Computed values

Calculations on BrGaTe (Pnnm, orthorhombic) with r2SCAN+D4 yield a ⁷⁹Br NQR frequency of 147.3 MHz.